Simulation summary

When orthorhombic HgP2 (Pna21, orthorhombic) is calculated with GGA-PBEsol, the cell volume V is 270.6 Å³ and the number of atoms in the cell is 12.